Calculated properties

According to r²SCAN, cubic NbMn in Pm-3m, No. 221 has a mean atomic volume of 14.2 Å³ per atom. At the r²SCAN level, trigonal HfGeSi2O8 in P3, No. 143 (+0.8% biaxial strain in the (0001) plane) shows a strain energy of 0.032 meV atom⁻¹ and a mean in-plane normal stress in the tension-positive convention of 0.328 GPa. At the r²SCAN level, hexagonal Y2PtAs2(10-10) in P6_3/mmc, No. 194 shows an E_surf of 1.28 J/m². At the SevenNet-l3i5 (machine-learned potential) level, tetragonal Mn4Ni in I4/m, No. 87 (remark: without LO-TO splitting) shows a highest phonon wavenumber at q = 0 (without LO–TO splitting) of 293 cm-1. According to r²SCAN, cubic Pd2AuTl in Fm-3m, No. 225 has a unit cell dimension a of 6.526 Å, a ρ_calc of 14.68 g/cm^3 and an average nearest-neighbor distance ⟨d_NN⟩ of 2.826 Å. According to HSE, tetragonal Al2GeTe in I-42d, No. 122 has a computed band gap of 1.61 eV. At the PBEsol+DMFT level, NbRu in P4/mmm shows a largest long-lived d-shell local moment in the paramagnetic state of 0.130 μ_B, a largest instantaneous d-shell magnetic moment of 1.722 μ_B and a quasiparticle mass renormalization of 1.164. According to r²SCAN, tetragonal MoPd9Au2 in P4/mmm, No. 123 has a size of the spin moment per molybdenum atom with spin-orbit interaction included of 0.45 μ_B. At the r²SCAN+U level, rhombohedral TiNb3O6(21-34) in R-3, No. 148 (top layer TiO2 (out of TiNb3O6), then NbO2 (out of TiNb3O6), TiNb2O4 (out of TiNb3O6), Nb3O4 (out of TiNb3O6) and TiNb3O6) shows a directionally averaged tensile surface stress of 0.1 N/m. At the GGA-PBEsol level, tetragonal Hf2Ir5AlB2 in P4/mbm, No. 127 shows a mean atomic volume of 13.4 Å³ per atom. According to r²SCAN, Mg3In2Sn3 in C2 has an interband part of Im ε(ω) at a photon energy of 3 eV of 9.2 and an interband part of Im ε(ω) at a photon energy of 5 eV of 1.9. According to r²SCAN, orthorhombic Hf4Zn3Al in Pmm2, No. 25 has an unscreened Drude plasma energy of 4.32 eV, a minimum unscreened ħω_p over polarizations of 2.73 eV, a lowest-energy plasmon of 16.49 eV, a solar absorptance at zero transmittance of 46 %, a T_lum (film thickness 10 nm) of 37 % and a width of the photon-energy range with hyperbolic dispersion of 0.00 eV. According to r²SCAN+rVV10, AlB2(0001) [P6/mmm] grown on MgTiO3(0001) [R-3] (remark: this method failed a lab check: work of separation) has a work of separation W_sep of 0.58 J/m². At the r²SCAN level, the (010) surface of LaAg(SeO4)2 in P-1 (ending in O over O and AgO, from the bulk band edges) shows a VBM depth below vacuum of 7.04 eV. At the SevenNet-0 (machine-learned potential) level, hexagonal V4ZnInN2 in P-6m2, No. 187 (remark: without LO-TO splitting) shows a highest phonon wavenumber at q = 0 (without LO–TO splitting) of 453 cm-1. According to r²SCAN, orthorhombic Y2CoSi in Amm2, No. 38 has a d ln M/d ln V of 1.44 and a bulk modulus of elasticity of 72.0 GPa. According to r²SCAN, cubic LaRhSi(111) in P2_13, No. 198 (top layer half a plane of La, then Si) has a work function Φ of 3.81 eV. According to r²SCAN, orthorhombic Sr2Zn3O5 in Immm, No. 71 has a bulk elastic modulus of 124 GPa. At the MACE-MPA-0 (machine-learned potential) level, Cu5Ni3 in Cmmm shows a formation energy per atom of 0.02 eV per atom. According to r²SCAN shifted to the HSE06 gap, triclinic Li4B9S9 in P-1, No. 2 has a refractive index at 589 nm in a direction 35° from the b axis of 2.05, a refractive index at 589 nm in a direction 46° from the a axis of 2.10 and a refractive index at 589 nm in a direction 45° from the a axis of 2.14. According to r²SCAN, Cd2Al2O5 in Cc has a shear modulus μ of 72 GPa and a Young's modulus of 188 GPa. At the r²SCAN+rVV10 level, orthorhombic CdSnSbAs in I2_12_12_1, No. 24 shows an absorption cross section per unit volume of a small sphere in water from 400 to 700 nm of 9.0 μm²/μm³ and an absorption cross section per unit volume of a small sphere in water from 700 to 1350 nm of 2.8 μm²/μm³. At the r²SCAN level, tetragonal La6InSb in P4/mmm, No. 123 shows a reflectivity at 450 nm of 53 %, a reflectivity at 550 nm of 63 %, a reflectivity at 633 nm of 68 % and a reflectivity at 650 nm of 69 %. According to HSE, monoclinic Ce2C2Cl in C2/c, No. 15 has a largest sphere-integrated Ce moment magnitude of 0.91 μ_B.